Calculated properties

[HSE06] Bi₂SO₆(001) surface (space group C2/c), 15.6 Å film: specific surface energy = 0.31 J m-2
[r²SCAN] Sr₂Ti₇O₁₆ (space group R3̄): bulk elastic modulus = 207 GPa
[r²SCAN] ZrF4 (space group P21/c), at 300 K: lattice component of thermal conductivity (κ_l) = 4.2 W/(m K), isotopically pure lattice thermal conductivity = 4.2 W/(m K), polycrystalline lattice thermal conductivity (100 nm grain size) = 3.4 W/(m K), lattice thermal diffusivity α_L = 1.5 mm²/s, isochoric volumetric heat capacity = 2.84 MJ/(m³ K), anharmonic linewidth/frequency (heat-capacity-weighted, %) = 2.7
[HISS] Sn₆SiO₈ (space group F4̄3m), at 7.5 GPa: lowest ω_opt(Γ) (< 0 if imaginary) = -102.1 cm⁻¹
[r²SCAN] Ra3Am2MoO9 (space group P-3m1): DOS at E_F with SOC = 0.49 per eV per atom
[r²SCAN] K3Cd2PuO6 (space group C2/m): V/N = 15.4 Å3/atom
[r²SCAN + spin-orbit coupling] Ca₂PtSnO₆ (space group P2₁/c), hole transport: (PF/τ)_max (300 K) = 6.4 ×10¹⁰ W/(m K² s), (PF/τ)_max (600 K) = 14 ×10¹⁰ W/(m K² s), (PF/τ)_max (900 K) = 16 ×10¹⁰ W/(m K² s)
[r²SCAN] Ca₂Ir₂InSn₃ (space group Cm): V/N = 22.3 Å3/atom
[PET-OMat-S (machine-learned potential)] CsAcSeTe (space group R3m), -2.4% uniaxial strain along [0001], other dimensions held: lowest ω_opt(Γ) (< 0 if imaginary) = 48.73 cm⁻¹
[r²SCAN] CaP₃O₉ (space group C222₁): energy above the convex hull = 89 meV per atom, energy of cohesion = 5.29 eV per atom, theoretical density = 2.64 g cm⁻³
[r²SCAN + spin-orbit coupling] NaI·2H₂O (space group P1̄), free carriers (electrons): Seebeck coefficient S at T = 600 K and doping concentration 1e+18 cm⁻³ = -464 μV/K, Seebeck coefficient S at T = 600 K and doping concentration 1e+19 cm⁻³ = -269 μV/K, Seebeck coefficient S at T = 600 K and doping concentration 1e+20 cm⁻³ = -104 μV/K
[r²SCAN] InHfRuO₆ (space group P4₂nm): Ru 4d PDOS per atom integrated over occupied states = 5.5, centre of gravity of the occupied Ru 4d states with respect to the top of the valence band = -4.16 eV, O 2p PDOS per atom integrated over occupied states = 4.9, centre of gravity of the occupied O 2p states with respect to the top of the valence band = -2.90 eV
[r²SCAN] FeNiHf metallic glass (atomic ratio Fe:Ni:Hf = 63:23:14) (remark: a learned potential made the glass): harmonic lattice specific heat C_V at 500 K = 0.329 kJ/(kg K), harmonic lattice specific heat C_V at 600 K = 0.332 kJ/(kg K)
[r²SCAN+rVV10] C₅H₉Cl₂N₃ (space group P2₁/c): electron effective mass at 2° from the c axis = 3.7 m₀, m_e* along b = 5.7 m₀
[r²SCAN] plutonium tetraboride (space group P4/mbm): Pu 6d PDOS per atom integrated over occupied states = 2.1, normalized first moment of the occupied Pu 6d projected density of states about E_F = -4.54 eV, Pu 5f PDOS per atom integrated over occupied states = 5.3, normalized first moment of the occupied Pu 5f projected density of states about E_F = -1.19 eV, B 2p PDOS per atom integrated over occupied states = 2.3, normalized first moment of the occupied B 2p projected density of states about E_F = -4.96 eV
[r²SCAN] Ca₂WS₅ (space group C2) (remark: doubtful): mean clamped-ion dielectric constant = 5.938, direction-averaged n(0) = 2.437
[r²SCAN] ErCu₄Al₈ (space group I4/mmm): N(E_F) = 0.25 per eV per atom
[r²SCAN] Ca₂Pt₄Zn₃Ga (space group P4̄m2): Pt 5d PDOS per atom integrated over occupied states = 9.3, normalized first moment of the occupied Pt 5d projected density of states about E_F = -3.28 eV, Zn 3d PDOS per atom integrated over occupied states = 10, normalized first moment of the occupied Zn 3d projected density of states about E_F = -7.29 eV, Ga 4s PDOS per atom integrated over occupied states = 1.5, normalized first moment of the occupied Ga 4s projected density of states about E_F = -6.68 eV
[r²SCAN] Al5AsSb4 (space group R3m): conduction-band effective mass = 0.15 m₀
[r²SCAN+rVV10] BaAuP (space group Cmcm): Ba 5p PDOS per atom integrated over occupied states = 6.0, normalized first moment of the occupied Ba 5p projected density of states about E_F = -13.87 eV, Au 5d PDOS per atom integrated over occupied states = 9.7, normalized first moment of the occupied Au 5d projected density of states about E_F = -4.83 eV, P 3p PDOS per atom integrated over occupied states = 4.5, normalized first moment of the occupied P 3p projected density of states about E_F = -2.63 eV
[r²SCAN] La2Ir5Ga4 (space group Fmmm): average partial charge on lanthanum by Bader partitioning = 1.68 e, average partial charge on iridium by Bader partitioning = -1.03 e, average partial charge on gallium by Bader partitioning = 0.45 e
[r²SCAN] Y₂Sc₂Si₂O (space group I4/mmm): average imaginary part of the interband relative permittivity (800–2500 nm) = 19
[r²SCAN] Cu3(OH)2F4 (space group P21/c): shortest O–H distance = 0.99 Å, shortest H–F distance = 1.68 Å, shortest Cu–F distance = 1.90 Å
[PBEsol] Ca₃Zn₃BiAs₂H₃ (space group R3) (remark: without LO-TO splitting): highest phonon wavenumber at q = 0 (without LO–TO splitting) = 1316 cm⁻¹